Simulation summary

Compound	Space group	Functional	Result
FeSi16H12	P-1	r2SCAN meta-GGA	unit cell volume (Z = 2) 1027 Å³
Sr₂AuP	R3̄m, #166	MACE-MPA-0 (machine-learned potential)	volume of the unit cell (hexagonal axes, Z = 3) 380.6 Å³
HoFe₂Ni₂Si₂	Pnnm, #58	DFT (PBE)	unit cell volume (Z = 2) 188.7 Å³; volume per atom 13.48 Å³
Ca₄F₆BrCl	Pm, #6	DFT (PBE)	conventional cell volume (Z = 1) 217.3 Å³
Nb₆MoMn	Fmmm, #69	DFT (PBEsol)	unit cell volume 520.7 Å³; number of formula units Z 4
Ni₃Ga₂Al	P4/mmm, #123	DFT (PBEsol)	cell volume (Z = 1) 70.85 Å³; volume per atom 11.81 Å³
Cu₂RuO₃	P1̄, #2	r2SCAN meta-GGA	unit cell volume (Z = 2) 136.2 Å³
Ta₂NbWS₆	R3, #146	TM	unit cell volume (hexagonal axes) 520.6 Å³; number of atoms in the cell 30
manganese chloride	Pn3̄m, #224	r2SCAN+U+rVV10	unit cell volume (6 atoms) 160.4 Å³
Ag2GeTe2S	Cmc21	r2SCAN meta-GGA	unit-cell volume (Z = 4) 670.9 Å³
Co₂RuNi₂Al₅	P4mm, #99	r2SCAN meta-GGA	volume of the unit cell 120.1 Å³; number of atoms in the cell 10; volume per atom 12.01 Å³
CsBiO₂	C2/c, #15	r2SCAN+rVV10	cell volume V (Z = 4) 374.7 Å³; volume per atom 23.42 Å³
RbK₂TeF	P4/mmm, #123	SevenNet-0 (machine-learned potential)	conventional cell volume 155.8 Å³; number of formula units Z 1
Fr₂NaLaCl₆	R3, #146	r2SCAN0	conventional cell volume (hexagonal axes) 1136 Å³; number of formula units Z 3; volume per atom 37.86 Å³
LiSi2BO6	C2	r2SCAN meta-GGA	volume of the conventional unit cell 211.8 Å³; number of atoms in the cell 20; volume per atom 10.59 Å³
L12 MgAg₃	Pm3̄m, #221	r2SCAN meta-GGA	cell volume (4 atoms) 69.84 Å³
Hf₂Ni	I4/mcm, #140	r2SCAN meta-GGA	cell volume 212.7 Å³; number of formula units Z 4
Bi₂AuCuS₄	Pm, #6	DFT (PBEsol)	unit-cell volume 178.5 Å³; number of formula units Z 1
AgAuF₈	P1̄, #2	DFT (PBE)	cell volume V (Z = 1) 161.3 Å³; volume per atom 16.13 Å³
Heusler MgNi₂In	-	r2SCAN meta-GGA	unit cell volume 229.0 Å³; number of atoms in the cell 16
Rh₄Ga₃Sn₂	R3̄m, #166	DFT (PBEsol)	conventional cell volume (hexagonal axes) 428.2 Å³; number of formula units Z 3
niobium monosulfide	P6̄m2, #187	DFT (PBEsol)	cell volume V 30.34 Å³; number of atoms in the cell 2
SnPbGe₂	Pmn2₁, #31	PET-OMat-S (machine-learned potential)	conventional cell volume 253.7 Å³; number of formula units Z 2
HfSn₂Se₆	C2/m, #12	PET-OMAD-S+D3(BJ) (machine-learned potential)	volume of the unit cell (Z = 2) 425.0 Å³; volume per atom 23.61 Å³
sodium yttrium fluoride	R3̄m, #166	DFT (PBEsol)	volume of the unit cell (hexagonal axes) 247.3 Å³; number of formula units Z 3
monoclinic zinc diarsenide	-	r2SCAN meta-GGA	unit cell volume (24 atoms) 558.5 Å³
NaTa₃N₅	Cmcm, #63	r2SCAN meta-GGA	volume of the conventional unit cell (Z = 4) 423.4 Å³
CdMgSSe	P3m1	DFT (PBE)	volume of the conventional unit cell 105.9 Å³; number of atoms in the cell 4
BiSbO₂S	C2/m, #12	r2SCAN meta-GGA	unit cell volume 419.4 Å³; number of formula units Z 4; volume per atom 20.97 Å³
ThRh₃	Pm3̄m, #221	LAK	conventional cell volume 72.96 Å³; number of atoms in the cell 4
Cd₃PCl₃	P3̄m1, #164	DFT (PBE)	unit cell volume 379.7 Å³; number of atoms in the cell 14
CaPd₂Ge₂	I4/mmm, #139	PET-OMAD-S (machine-learned potential)	unit-cell volume (Z = 2) 183.7 Å³